Computed values

| Compound | Symmetry | Theory | Result |
|---|---|---|---|
| MnNi14Al | P4/mmm | r2SCAN | principal component of the electric field gradient at the manganese site -0.43 ×10²¹ V/m²; EFG asymmetry parameter η at the Mn site 0.00; absolute value of the nuclear quadrupole coupling constant of manganese 3.40 MHz; highest NQR transition frequency for Mn 1.02 MHz; principal component of the electric field gradient at the aluminum site -0.12 ×10²¹ V/m²; EFG asymmetry parameter η at the Al site 0.00 |
| Ti3CrIr2 | P4/mmm | r2SCAN | principal component of the electric field gradient at the chromium site 5.24 ×10²¹ V/m²; EFG asymmetry parameter η at the Cr site 0.00; absolute value of the nuclear quadrupole coupling constant of chromium 19.0 MHz; highest NQR transition frequency for Cr 9.50 MHz |
| Ba2Au6ZnGa | R-3m | r2SCAN | principal component of the electric field gradient at the barium site -3.18 ×10²¹ V/m²; EFG asymmetry parameter η at the Ba site 0.00; absolute value of the nuclear quadrupole coupling constant of barium 18.1 MHz; highest NQR transition frequency for Ba 9.07 MHz; principal component of the electric field gradient at the zinc site -6.15 ×10²¹ V/m²; EFG asymmetry parameter η at the Zn site 0.00 |
| MnCa$_3$O$_4$ | C2/m, monoclinic | r2SCAN+U | principal component of the electric field gradient at the manganese site -0.82 ×10²¹ V/m²; EFG asymmetry parameter η at the Mn site 0.17; absolute value of the nuclear quadrupole coupling constant of manganese 6.58 MHz; highest NQR transition frequency for Mn 1.96 MHz |
| DyTl$_3$Sb$_2$S$_6$ | C2/m, monoclinic | r2SCAN+rVV10 | principal component of the electric field gradient at the antimony site -0.80 ×10²¹ V/m²; EFG asymmetry parameter η at the Sb site 0.10; absolute value of the nuclear quadrupole coupling constant of antimony 10.6 MHz; highest NQR transition frequency for Sb 3.16 MHz |
| YbCdPb | P-62m | r2SCAN | principal component of the electric field gradient at the cadmium site -2.41 ×10²¹ V/m²; EFG asymmetry parameter η at the Cd site 0.13 |
| Ti$_8$GaN$_4$ | I4/m, tetragonal | r2SCAN | principal component of the electric field gradient at the gallium site 3.26 ×10²¹ V/m²; EFG asymmetry parameter η at the Ga site 0.00; absolute value of the nuclear quadrupole coupling constant of gallium 13.5 MHz; highest NQR transition frequency for Ga 6.75 MHz; principal component of the electric field gradient at the nitrogen site -0.57 ×10²¹ V/m²; EFG asymmetry parameter η at the N site 0.87 |
| BiPt$_7$ | Fm$\bar{3}$m, cubic | r2SCAN | principal component of the electric field gradient at the bismuth site 0.00 ×10²¹ V/m² |
| RhNiAs | P4/nmm, tetragonal | r2SCAN | principal component of the electric field gradient at the nickel site 1.29 ×10²¹ V/m²; EFG asymmetry parameter η at the Ni site 0.00; absolute value of the nuclear quadrupole coupling constant of nickel 5.07 MHz; highest NQR transition frequency for Ni 2.54 MHz; principal component of the electric field gradient at the rhodium site -0.62 ×10²¹ V/m²; EFG asymmetry parameter η at the Rh site 0.00 |
| Pt$_5$Rh$_5$W$_2$ | C2/m, monoclinic | r2SCAN | principal component of the electric field gradient at the tungsten site 4.70 ×10²¹ V/m² |
| N$_3$H$_{11}$VCl$_5$ | Pnma, orthorhombic | r2SCAN+U+rVV10 | principal component of the electric field gradient at the vanadium site -7.68 ×10²¹ V/m²; EFG asymmetry parameter η at the V site 0.28; absolute value of the nuclear quadrupole coupling constant of vanadium 9.66 MHz; highest NQR transition frequency for V 2.05 MHz |
| USc$_3$K$_4$Te$_8$ | R$\bar{3}$m, rhombohedral | r2SCAN+rVV10 | principal component of the electric field gradient at the scandium site -0.46 ×10²¹ V/m²; EFG asymmetry parameter η at the Sc site 0.04; absolute value of the nuclear quadrupole coupling constant of scandium 2.46 MHz; highest NQR transition frequency for Sc 0.527 MHz |